Q: What does HSE03 give for SrAuIn₂Ge in I4mm (+0.5% axial strain in the [110] direction)?
A: The calculated band gap is 0.00 eV.

Task: estimate the hybrid DFT (HSE06) result for orthorhombic MgC₂O₄·2H₂O.
Answer: calculated band gap 5.62 eV